Calculated properties

| Compound | Symmetry | Method | Theoretical energy band gap [eV] |
|---|---|---|---|
| monoclinic C6H14N4O4S | #15 | r2SCAN+rVV10 | 5.22 |
| Ca2RuOsO6 | P21/m | HSE06 | 0.32 |
| Na2ZnU2(C2O4)6·4H2O | P-1 | HSE06 | 3.33 |
| tetragonal Hf2LiIn | #123 | HSE06 | 0.00 |